We ran HSE06+BSE on Ba2WMoO8 in I-4 and found that its binding energy E_bind of the lowest momentum-direct exciton is 2.229 eV, its E_opt (first bright exciton) is 4.689 eV and its refractive index at 589 nm including excitonic effects is 1.929.
When SiHF3 in #36 (at 6 gigapascals) is calculated with HSE06+BSE, the binding energy E_bind of the lowest momentum-direct exciton is 2.436 eV, the E_opt (first bright exciton) is 7.934 eV and the refractive index at 589 nm including excitonic effects is 1.528.